{"formula": "cubic FeNbF6", "sg": "Fm-3m", "case": "-1% (001) biaxial strain", "xc": "DFT-LDA", "density of states within about 0.2 eV of the Fermi level [states/eV per atom]": 0.524, "spin polarisation near the Fermi level [%]": -99.99, "largest spin moment on one atom [μB]": 3.524, "energy relative to the unstrained cell [meV/atom]": 2.467, "mean in-plane stress, positive in tension [GPa]": -2.739}
{"formula": "cubic Ba2IrO6", "sg": "Fm-3m", "xc": "TM", "density of states within about 0.2 eV of the Fermi level [states/eV per atom]": 0.637}
{"formula": "tetragonal Zr2MoAu", "sg": "P4/mmm", "xc": "r2SCAN+SOC", "density of states within about 0.2 eV of the Fermi level [states/eV per atom]": 0.755, "mean Fermi velocity [10⁵ m/s]": 3.864}
{"formula": "(001)-oriented monoclinic Ti3Cu2Al4 surface", "sg": "C2/m", "case": "6.8 Å thick film", "xc": "BEEF-vdW", "density of states within about 0.2 eV of the Fermi level [states/eV per atom]": 0.788}
{"formula": "hexagonal ZrNiZnAl", "sg": "P-6m2", "xc": "DFT (PBEsol)", "density of states within about 0.2 eV of the Fermi level [states/eV per atom]": 0.320, "shear modulus (Hill average) [GPa]": 73.34, "Young's modulus (Hill average) [GPa]": 187.0, "elastic constant C11 [GPa]": 238.2, "elastic constant C12 [GPa]": 94.84, "elastic constant C13 [GPa]": 84.35}
{"formula": "RuGa2Al6", "sg": "P-62m", "xc": "r2SCAN-L", "density of states within about 0.2 eV of the Fermi level [states/eV per atom]": 0.250}
{"formula": "hexagonal Hf2ZnN", "sg": "P63/mmc", "case": "pressurized to 3 GPa", "xc": "SCAN+rVV10", "density of states within about 0.2 eV of the Fermi level [states/eV per atom]": 0.373}
{"formula": "CdIr2Sn2", "sg": "P-3m1", "case": "+3% biaxial strain in the (0001) plane", "xc": "OFR2", "density of states within about 0.2 eV of the Fermi level [states/eV per atom]": 0.502, "energy relative to the unstrained cell [meV/atom]": 18.21, "mean in-plane stress, positive in tension [GPa]": 5.119}
{"formula": "Sc4In3Se", "sg": "Cmmm", "xc": "vdW-DF-cx", "density of states within about 0.2 eV of the Fermi level [states/eV per atom]": 0.689}
{"formula": "Al2B3N4Sb", "sg": "Imm2", "xc": "TASK", "density of states within about 0.2 eV of the Fermi level [states/eV per atom]": 0.090}
{"formula": "tetragonal BaNiPF", "sg": "P4/nmm", "case": "+1.6% (001) biaxial strain", "xc": "HISS", "density of states within about 0.2 eV of the Fermi level [states/eV per atom]": 0.254}
{"formula": "beta-WB", "xc": "DFT-LDA", "density of states within about 0.2 eV of the Fermi level [states/eV per atom]": 0.398, "mean Fermi velocity [10⁵ m/s]": 6.644}
{"formula": "Ba2Mn2FeCoP4", "sg": "C222", "case": "at 3 GPa", "xc": "DFT (PBEsol)", "density of states within about 0.2 eV of the Fermi level [states/eV per atom]": 0.665}
{"formula": "orthorhombic VZn3", "sg": "Cmcm", "xc": "DFT-LDA", "density of states within about 0.2 eV of the Fermi level [states/eV per atom]": 0.701, "spin polarisation near the Fermi level [%]": -16.39, "largest spin moment on one atom [μB]": 0.508}
{"formula": "orthorhombic Mg2CdNi3Zn2", "sg": "Immm", "xc": "HSE06 hybrid DFT", "density of states within about 0.2 eV of the Fermi level [states/eV per atom]": 0.234}
{"formula": "orthorhombic TaAu2", "sg": "Cmmm", "case": "at the lattice parameters of TaRh2", "xc": "v2-sregTM", "density of states within about 0.2 eV of the Fermi level [states/eV per atom]": 0.849}